r2SCAN predicts that Ba3Au2In9 [Immm] has an unscreened Drude plasma frequency ħω_p of 3.50 eV, a lowest bare plasma energy over all polarisations of 3.30 eV, a lowest bulk plasmon energy of 10.36 eV, a −Re(ε)/Im(ε) at a wavelength of 633 nm of 0.26, a solar absorptance αs (opaque) of 36 % and a visible light transmittance of a 10 nm film of 20 %.
r2SCAN gives Cu5P [Cmmm] an unscreened Drude plasma frequency ħω_p of 6.62 eV, a lowest bare plasma energy over all polarisations of 6.23 eV, a lowest bulk plasmon energy of 17.33 eV, a −Re(ε)/Im(ε) at a wavelength of 633 nm of 0.44, a solar absorptance αs (opaque) of 33 % and a visible light transmittance of a 10 nm film of 34 %.
r2SCAN predicts that Ti5VPd4 [P4/mmm] has an unscreened Drude plasma frequency ħω_p of 3.55 eV, a lowest bare plasma energy over all polarisations of 2.72 eV, a lowest bulk plasmon energy of 11.23 eV, a −Re(ε)/Im(ε) at a wavelength of 633 nm of 0.33, a solar absorptance αs (opaque) of 38 % and a visible light transmittance of a 10 nm film of 29 %.
r2SCAN predicts that TiPd2Pt5 [Pbam] has an unscreened Drude plasma frequency ħω_p of 3.38 eV, a lowest bare plasma energy over all polarisations of 2.45 eV, a −Re(ε)/Im(ε) at a wavelength of 633 nm of 0.50, a solar absorptance αs (opaque) of 29 %, a visible light transmittance of a 10 nm film of 12 % and a hyperbolic bandwidth of 0.00 eV.
r2SCAN predicts that BaNbRhAs2 [I-4m2] has an unscreened Drude plasma frequency ħω_p of 1.95 eV, a lowest bare plasma energy over all polarisations of 1.29 eV, a lowest bulk plasmon energy of 12.37 eV, a solar absorptance αs (opaque) of 58 %, a visible light transmittance of a 10 nm film of 26 % and a hyperbolic bandwidth of 0.00 eV.
r2SCAN predicts that CaCu5Ga7 [Imm2] has an unscreened Drude plasma frequency ħω_p of 5.43 eV, a lowest bare plasma energy over all polarisations of 5.27 eV, a lowest bulk plasmon energy of 14.58 eV, a −Re(ε)/Im(ε) at a wavelength of 633 nm of 0.45, a solar absorptance αs (opaque) of 29 % and a visible light transmittance of a 10 nm film of 14 %.
r2SCAN gives La3Mg2Ga [P-3m1] an unscreened Drude plasma frequency ħω_p of 3.03 eV, a lowest bulk plasmon energy of 10.84 eV, a −Re(ε)/Im(ε) at a wavelength of 633 nm of 0.10, a solar absorptance αs (opaque) of 40 %, a visible light transmittance of a 10 nm film of 21 % and a hyperbolic bandwidth of 0.00 eV.
r2SCAN predicts that Hf4GaSnC2 [P-6m2] has an unscreened Drude plasma frequency ħω_p of 4.25 eV, a lowest bare plasma energy over all polarisations of 3.19 eV, a lowest bulk plasmon energy of 17.95 eV, a −Re(ε)/Im(ε) at a wavelength of 633 nm of 0.04, a solar absorptance αs (opaque) of 46 % and a visible light transmittance of a 10 nm film of 29 %.
r2SCAN predicts that Mg2Pd2In [R-3m] has an unscreened Drude plasma frequency ħω_p of 6.98 eV, a lowest bare plasma energy over all polarisations of 5.52 eV, a lowest bulk plasmon energy of 11.90 eV, a −Re(ε)/Im(ε) at a wavelength of 633 nm of 1.4, a solar absorptance αs (opaque) of 32 % and a visible light transmittance of a 10 nm film of 53 %.
r2SCAN predicts that Ru2HfGa [P4/mmm] has an unscreened Drude plasma frequency ħω_p of 5.09 eV, a lowest bare plasma energy over all polarisations of 4.57 eV, a lowest bulk plasmon energy of 16.77 eV, a solar absorptance αs (opaque) of 50 %, a visible light transmittance of a 10 nm film of 28 % and a hyperbolic bandwidth of 0.00 eV.
r2SCAN gives La2Ni3AlSi4 [P-4m2] an unscreened Drude plasma frequency ħω_p of 4.21 eV, a lowest bare plasma energy over all polarisations of 2.22 eV, a lowest bulk plasmon energy of 15.49 eV, a solar absorptance αs (opaque) of 47 %, a visible light transmittance of a 10 nm film of 29 % and a hyperbolic bandwidth of 0.00 eV.
r2SCAN+rVV10 gives NiTeSe [Cm] an unscreened Drude plasma frequency ħω_p of 3.16 eV, a lowest bare plasma energy over all polarisations of 2.39 eV, a lowest bulk plasmon energy of 4.86 eV, a width of the transparency window above the plasmon of 0.00 eV, a −Re(ε)/Im(ε) at a wavelength of 633 nm of 0.23 and a solar absorptance αs (opaque) of 41 %.
r2SCAN gives Ba3NiC4 [C2/m] an unscreened Drude plasma frequency ħω_p of 2.72 eV, a lowest bare plasma energy over all polarisations of 2.11 eV, a lowest bulk plasmon energy of 10.09 eV, a solar absorptance αs (opaque) of 63 %, a visible light transmittance of a 10 nm film of 50 % and a hyperbolic bandwidth of 0.00 eV.
r2SCAN gives TiNbCu2Ge4 [P4mm] an unscreened Drude plasma frequency ħω_p of 2.99 eV, a lowest bare plasma energy over all polarisations of 1.72 eV, a lowest bulk plasmon energy of 18.42 eV, a solar absorptance αs (opaque) of 44 %, a visible light transmittance of a 10 nm film of 17 % and a hyperbolic bandwidth of 0.00 eV.
r2SCAN gives Sc4RhCu2Al [R-3m] an unscreened Drude plasma frequency ħω_p of 3.77 eV, a lowest bare plasma energy over all polarisations of 3.03 eV, a lowest bulk plasmon energy of 13.18 eV, a −Re(ε)/Im(ε) at a wavelength of 633 nm of 0.12, a solar absorptance αs (opaque) of 43 % and a visible light transmittance of a 10 nm film of 35 %.
r2SCAN+rVV10 gives AgTe2Se3 [I4/mmm] an unscreened Drude plasma frequency ħω_p of 6.12 eV, a lowest bare plasma energy over all polarisations of 2.57 eV, a lowest bulk plasmon energy of 6.57 eV, a −Re(ε)/Im(ε) at a wavelength of 633 nm of 1.6 and a solar absorptance αs (opaque) of 23 %.
r2SCAN predicts that Pd6Zn5As [Immm] has an unscreened Drude plasma frequency ħω_p of 4.71 eV, a lowest bare plasma energy over all polarisations of 3.39 eV, a −Re(ε)/Im(ε) at a wavelength of 633 nm of 1.0, a solar absorptance αs (opaque) of 31 %, a visible light transmittance of a 10 nm film of 41 % and a hyperbolic bandwidth of 0.00 eV.
r2SCAN gives ScRh2P2 [I4/mmm] an unscreened Drude plasma frequency ħω_p of 4.28 eV, a lowest bare plasma energy over all polarisations of 2.95 eV, a lowest bulk plasmon energy of 6.39 eV, a solar absorptance αs (opaque) of 44 %, a visible light transmittance of a 10 nm film of 26 % and a hyperbolic bandwidth of 0.00 eV.
r2SCAN predicts that BaCuMg2Se4 [Cmcm] has an unscreened Drude plasma frequency ħω_p of 1.72 eV, a lowest bare plasma energy over all polarisations of 0.91 eV, a lowest bulk plasmon energy of 14.34 eV, a solar absorptance αs (opaque) of 78 %, a visible light transmittance of a 10 nm film of 88 % and a hyperbolic bandwidth of 0.00 eV.
r2SCAN gives Sr2CaGa2Ge2 [Immm] an unscreened Drude plasma frequency ħω_p of 2.51 eV, a lowest bare plasma energy over all polarisations of 1.05 eV, a lowest bulk plasmon energy of 12.37 eV, an interband absorption onset energy of 0.40 eV, a solar absorptance αs (opaque) of 58 % and a visible light transmittance of a 10 nm film of 27 %.
r2SCAN+rVV10 gives Y4BiSe3 [Cmmm] an unscreened Drude plasma frequency ħω_p of 3.62 eV, a lowest bare plasma energy over all polarisations of 3.26 eV, a lowest bulk plasmon energy of 15.53 eV, a solar absorptance αs (opaque) of 52 %, a visible light transmittance of a 10 nm film of 60 % and a hyperbolic bandwidth of 0.00 eV.
r2SCAN gives Ti4AuInN2 [P-6m2] an unscreened Drude plasma frequency ħω_p of 3.25 eV, a lowest bare plasma energy over all polarisations of 2.45 eV, a lowest bulk plasmon energy of 14.30 eV, a solar absorptance αs (opaque) of 43 %, a visible light transmittance of a 10 nm film of 23 % and a hyperbolic bandwidth of 0.00 eV.
r2SCAN gives Y6ZnS5 [C2/m] an unscreened Drude plasma frequency ħω_p of 3.34 eV, a lowest bare plasma energy over all polarisations of 3.26 eV, a lowest bulk plasmon energy of 15.48 eV, a −Re(ε)/Im(ε) at a wavelength of 633 nm of 0.40, a solar absorptance αs (opaque) of 48 % and a visible light transmittance of a 10 nm film of 47 %.
r2SCAN gives Hf2ZrCo [P4/mmm] an unscreened Drude plasma frequency ħω_p of 4.27 eV, a lowest bare plasma energy over all polarisations of 3.84 eV, a lowest bulk plasmon energy of 9.38 eV, a −Re(ε)/Im(ε) at a wavelength of 633 nm of 0.06, a solar absorptance αs (opaque) of 41 % and a visible light transmittance of a 10 nm film of 23 %.